Simulation summary

Crystal  Space group  Functional  Linear specific heat coefficient [mJ/(mol K²)]
L21 InHfAu2  -  PBEsol with the coupling to phonons  3.87
cubic CdPdSb  No. 216  PBEsol with the coupling to phonons  3.26